DFT results

| Crystal | Symmetry | Case | Method | Remark | Result |
|---|---|---|---|---|---|
| Pb2HgSnTe4 | P2/m | - | HSE06 hybrid DFT | - | density of states within about 0.2 eV of the Fermi level 0.140 states/eV per atom |
| TiMoSeTe3 | P3m1 | - | rVV10 | - | density of states within about 0.2 eV of the Fermi level 0.342 states/eV per atom; shear modulus (Hill average) 14.12 GPa; Young's modulus (Hill average) 37.56 GPa; elastic constant C11 73.64 GPa; elastic constant C12 40.28 GPa; elastic constant C13 18.41 GPa |
| HfZrAg8 | C2/m | uniaxial strain ∥ [100]: +2.4% | EV93 | - | density of states within about 0.2 eV of the Fermi level 0.441 states/eV per atom |
| SrLiZn2Ga | Imm2 | - | r2SCAN meta-GGA | - | density of states within about 0.2 eV of the Fermi level 0.488 states/eV per atom; Drude plasma energy (mean over directions) 5.341 eV; resistivity times mean free path, ρλ (mean over directions) 12.97 10⁻¹⁶ Ω m² |
| MgYAl | - | (10-10)-oriented film, ca. 9 Å thick, outermost yttrium exchanged for lanthanum | mBEEF | doubtful | density of states within about 0.2 eV of the Fermi level 0.752 states/eV per atom |
| Sn3S | Pmm2 | +3% biaxial strain in the (001) plane | HSE06 hybrid DFT | doubtful: the k-mesh, or the interpolation on it, may be too coarse | density of states within about 0.2 eV of the Fermi level 0.299 states/eV per atom; mean Fermi velocity 9.743 10⁵ m/s |
| Fe2Pt | Cmmm | with the lattice vectors of Fe2Co | r2SCAN meta-GGA | - | density of states within about 0.2 eV of the Fermi level 0.770 states/eV per atom; spin polarisation near the Fermi level -71.75 %; largest spin moment on one atom 2.971 μB |
| GeMoTe3 | R-3 | - | TM | - | density of states within about 0.2 eV of the Fermi level 0.373 states/eV per atom; spin polarisation near the Fermi level 28.86 %; largest spin moment on one atom 2.198 μB |